Simulation summary

[r²SCAN] Cu4Cd2Ge2SeSTe6 (space group Cm): unit cell volume (32 atoms) = 855.0 Å³
[GGA-PBEsol] Ca3MgZn2N2As2 (space group Pm): unit cell volume (Z = 1) = 180.4 Å³
[GGA-PBE] A15 trichromium silicide: unit cell volume (8 atoms) = 91.21 Å³
[HSE] Ga4 O9 Sr3 (space group P-1, no. 2): unit cell volume (32 atoms) = 487.7 Å³, volume per atom = 15.24 Å³
[r²SCAN] YPd3Be2 (space group P6/mmm): unit cell volume = 89.52 Å³, number of atoms in the cell = 6
[GGA-PBE] Co9 Ni3 P7 Zn2 (space group P-6, no. 174): unit cell volume (21 atoms) = 241.3 Å³
[TM] barium metaniobate (space group P4/mmm, no. 123): unit cell volume (9 atoms) = 128.2 Å³
[r²SCAN] C3 Nb5 V1 (space group P31m, no. 157): unit cell volume = 122.5 Å³, number of atoms in the cell = 9, volume per atom = 13.61 Å³
[r²SCAN] Be4 Mn1 Sc1 (space group F-43m, no. 216): unit cell volume = 261.6 Å³, number of formula units Z = 4
[GGA-PBE] InGa3Sb4 (space group Pm): unit cell volume = 252.7 Å³, number of formula units Z = 1
[GGA-PBEsol] hexagonal copper(II) sulphide: unit cell volume (Z = 6) = 196.6 Å³
[r²SCAN] Hf1 Mo2 Si4 Ti1 (space group C2/m, no. 12): unit cell volume = 244.9 Å³, number of atoms in the cell = 16
[PET-OMAD-S (machine-learned potential)] In2 S1 Sn1 (space group I-42d, no. 122): unit cell volume = 488.2 Å³, number of formula units Z = 4
[GGA-PBEsol] MnFeGe (space group P63/mmc): unit cell volume = 70.14 Å³, number of atoms in the cell = 6, volume per atom = 11.69 Å³
[r²SCAN] Ba3 Cu2 Mg2 P4 (space group P-3m1, no. 164): unit cell volume (Z = 1) = 265.4 Å³
[r²SCAN] SrPtPdZn (space group R3m): unit cell volume (hexagonal axes, Z = 3) = 261.5 Å³
[r²SCAN] zinc antimonate (space group P42/mnm, no. 136): unit cell volume (18 atoms) = 203.8 Å³, volume per atom = 11.32 Å³
[AM05] Ir1 Nb1 (space group P4/mmm, no. 123): unit cell volume = 30.93 Å³, number of formula units Z = 1, volume per atom = 15.47 Å³
[Stillinger-Weber (force field)] Cd2 Se1 Te1 (space group P-4m2, no. 115): unit cell volume = 122.9 Å³, number of formula units Z = 1, volume per atom = 30.73 Å³
[r2SCAN+rVV10] H4 In1 N1 S1 Se1 (space group P212121, no. 19): unit cell volume = 485.1 Å³, number of atoms in the cell = 32
[GGA-PBEsol] iron trigallide (space group P42/mnm, no. 136): unit cell volume (16 atoms) = 246.2 Å³
[GGA-PBE] GeY2S4 (space group I-4m2): unit cell volume = 332.9 Å³, number of atoms in the cell = 14
[PET-OMat-S (machine-learned potential)] Al3 Co1 Ge2 Sc3 (space group P-62m, no. 189): unit cell volume = 153.6 Å³, number of atoms in the cell = 9
[r2SCAN+rVV10] Al3 Pt2 (space group P-3m1, no. 164): unit cell volume (Z = 1) = 79.15 Å³
[r2SCAN+U] Ni1 O8 V3 (space group P1, no. 1): unit cell volume = 136.9 Å³, number of atoms in the cell = 12, volume per atom = 11.41 Å³
[PET-MAD-S 1.6+D3(BJ) (machine-learned potential)] Al2 N7 Sc3 Y2 (space group R3m, no. 160): unit cell volume (hexagonal axes, Z = 3) = 470.2 Å³
[rev-vdW-DF2] Pd1 Pt1 S2 (space group Pmmm, no. 47): unit cell volume (4 atoms) = 75.36 Å³
[r²SCAN] Bi1 K1 Li2 S4 (space group I-42m, no. 121): unit cell volume (16 atoms) = 396.6 Å³, volume per atom = 24.79 Å³
[r²SCAN] Al1 Au1 (space group P213, no. 198): unit cell volume (Z = 4) = 132.2 Å³, volume per atom = 16.53 Å³
[GGA-PBEsol] Bi4Ge5BO17F (space group P1): unit cell volume (Z = 1) = 399.8 Å³
[AM05] rubidium monosilicide (space group P-62m, no. 189): unit cell volume = 557.2 Å³, number of atoms in the cell = 12
[GGA-PBEsol] O4 Ta1 W1 (space group Cmmm, no. 65): unit cell volume = 136.2 Å³, number of formula units Z = 2